Computed values

Crystal, Space group, Theory, Result
CaBePN3, Pna21, r2SCAN, unit cell volume 238.3 Å³; number of atoms in the cell 24; volume per atom 9.930 Å³
Cs2Sc2Te3S, P3m1, r2SCAN+rVV10, unit cell volume 261.5 Å³; number of formula units Z 1
ZnGeN2, R3m, r2SCAN+rVV10, "conventional cell volume (hexagonal axes, Z = 3) 138.9 Å³"
CaCoO2, P21/m, r2SCAN, unit cell volume 94.24 Å³; number of formula units Z 2